{"formula": "Sc2Ti2Sn2O", "sg": "I4/mmm", "xc": "r2SCAN", "states at Fermi level with spin-orbit coupling [per eV per atom]": 0.55}
{"formula": "Cu2FeF6", "sg": "P21/c", "case": "at 300 K", "xc": "r²SCAN+U", "frequency below which heat is carried in 100 nm grains (50%) [cm-1]": 65, "frequency below which heat is carried in 100 nm grains (90%) [cm-1]": 176}